{"formula": "VWMo2", "sg": "P4/mmm", "xc": "DFT (r2SCAN)", "volume of the conventional unit cell [Å³]": 60.28, "number of atoms in the cell": 4}
{"formula": "Ca2Pt2Sn", "sg": "Immm, No. 71", "xc": "PET-MAD-S 1.6 (machine-learned potential)", "cell volume V [Å³]": 227.0, "number of formula units Z": 2, "volume per atom [Å³]": 22.70}
{"formula": "Pb4Sn2S3Se3", "sg": "Cm", "xc": "optB88-vdW", "volume of the unit cell [Å³]": 693.7, "number of atoms in the cell": 24, "volume per atom [Å³]": 28.90}
{"formula": "ordered Ti2MnRh2AuAl0.5Ga1.5", "sg": "Fmm2, No. 42", "xc": "PET-OMat-S (machine-learned potential)", "volume of the conventional unit cell [Å³]": 926.7, "number of atoms in the cell": 64}
{"formula": "ZrTa", "sg": "Cmmm, No. 65", "xc": "DFT (LDA)", "cell volume V (Z = 2) [Å³]": 75.79}
{"formula": "CsAs4O6F", "sg": "Amm2, No. 38", "xc": "rev-vdW-DF2", "unit cell volume [Å³]": 463.2, "number of atoms in the cell": 24}
{"formula": "Hf2Ti2NbN5", "sg": "Imm2, No. 44", "xc": "SevenNet-0 (machine-learned potential)", "unit-cell volume [Å³]": 216.4, "number of atoms in the cell": 20}
{"formula": "LaAuPH", "sg": "P3m1", "xc": "r²SCAN+rVV10", "cell volume V [Å³]": 70.27, "number of formula units Z": 1}